Calculated properties

Crystal  Space group  Method  Result
TaNb$_{6}$Al  Pm-3, cubic  r2SCAN  unit cell volume (8 atoms) 143.2 Å³; volume per atom 17.90 Å³
CsCu$_{3}$I$_{4}$  P2, monoclinic  r2SCAN+rVV10  unit cell volume (Z = 1) 278.6 Å³; volume per atom 34.82 Å³
TiCu$_{3}$Au$_{2}$  P-62m, hexagonal  r2SCAN  unit cell volume 86.52 Å³; number of formula units Z 1
La5As4Br  I4/m  r2SCAN+rVV10  unit cell volume (20 atoms) 584.0 Å³; volume per atom 29.20 Å³